First-principles data

Cu2AgAu2Zn2 in C2/m, #12 by r²SCAN -> conventional cell volume 207.1 Å³, number of atoms in the cell 14
orthorhombic Ni3Sn2 by GGA-PBE -> conventional cell volume (20 atoms) 307.4 Å³
gamma-MnS by r²SCAN -> conventional cell volume (4 atoms) 85.52 Å³, volume per atom 21.38 Å³
rhombohedral YOF in R-3m, #166 by GGA-PBEsol -> conventional cell volume (hexagonal axes, Z = 6) 232.0 Å³
Tl2Cd2CuO6 in I4/mmm, #139 by SevenNet-l3i5 (machine-learned potential) -> conventional cell volume (22 atoms) 309.4 Å³
La2NF in Fd-3m by r²SCAN -> conventional cell volume (Z = 16) 1167 Å³
Cu4MnSi2S7 in C2, #5 by MACE-MPA-0 (machine-learned potential) -> conventional cell volume (Z = 2) 510.7 Å³, volume per atom 18.24 Å³
1T-MnTe2 in P-3m1, #164 by LDA -> conventional cell volume (Z = 1) 67.04 Å³
LaPt3 in Pm-3m by PET-OMat-S (machine-learned potential) -> conventional cell volume 75.91 Å³, number of atoms in the cell 4
Lu2AsBi in R-3m by HISS -> conventional cell volume (hexagonal axes) 315.5 Å³, number of atoms in the cell 12
Ba3TaTi2O9 in P4/mmm by SevenNet-0 (machine-learned potential) -> conventional cell volume 204.0 Å³, number of formula units Z 1
Ir3Si4 in Pnma, #62 by r²SCAN -> conventional cell volume (Z = 4) 406.3 Å³, volume per atom 14.51 Å³
Ag5BrI4 in I4/mmm, #139 by PBEsol+D3(BJ) -> conventional cell volume 506.8 Å³, number of formula units Z 2
TaCu2Al in P4/mmm, #123 by PET-OMat-S (machine-learned potential) -> conventional cell volume 56.06 Å³, number of formula units Z 1, volume per atom 14.02 Å³
Al2(CN2)3 in Imm2, #44 by r²SCAN -> conventional cell volume (Z = 2) 501.6 Å³
MgSc2In in Pmmm, #47 by r²SCAN -> conventional cell volume 90.57 Å³, number of formula units Z 1
Ni3Ag in C2/m by EAM (force field) -> conventional cell volume (8 atoms) 102.7 Å³
Cu2ZrWO6 in R-3, #148 by GGA-PBEsol -> conventional cell volume (hexagonal axes, Z = 3) 334.3 Å³, volume per atom 11.14 Å³
karrooite (MgTi2O5) in Cmcm, #63 by GGA-PBEsol -> conventional cell volume (32 atoms) 361.6 Å³
Sc3HgGa2 in P4/mmm, #123 by r2SCAN+D3(BJ) -> conventional cell volume (Z = 1) 115.2 Å³
GeNb3C3Sn in Pm, #6 by PET-MAD-S 1.6 (machine-learned potential) -> conventional cell volume (Z = 1) 135.5 Å³, volume per atom 16.94 Å³
Li5Al6H5 in I4/mmm, #139 by r2SCAN+rVV10 -> conventional cell volume 362.9 Å³, number of formula units Z 2
La3ZnGaSe7 in P6_3, #173 by r2SCAN+rVV10 -> conventional cell volume 621.4 Å³, number of formula units Z 2
K8(O2)(PO4)2 in C2/m by r²SCAN -> conventional cell volume (40 atoms) 699.2 Å³
La3Fe2N6 in I4/mmm, #139 by r²SCAN -> conventional cell volume 295.9 Å³, number of formula units Z 2
BaSrHgP2 in Cmc2_1, #36 by MS-B86bl -> conventional cell volume 582.5 Å³, number of formula units Z 4
NbW3S8 in P-6m2 by PBE+D3(BJ) -> conventional cell volume (Z = 1) 212.0 Å³, volume per atom 17.66 Å³
Sn2HfGeN4 in Cm, #8 by PET-MAD-S 1.6 (machine-learned potential) -> conventional cell volume 245.1 Å³, number of atoms in the cell 16
KBaCa2Sb2F in I4mm, #107 by r²SCAN -> conventional cell volume 431.5 Å³, number of atoms in the cell 14
RaCoO2Br in Cmcm, #63 by r2SCAN+U -> conventional cell volume 470.8 Å³, number of formula units Z 4
NiAl3 in Cmcm, #63 by r²SCAN -> conventional cell volume 230.9 Å³, number of formula units Z 4
Mg2Cd2ZnS5 in R3m, #160 by MACE-MPA-0 (machine-learned potential) -> conventional cell volume (hexagonal axes) 564.3 Å³, number of atoms in the cell 30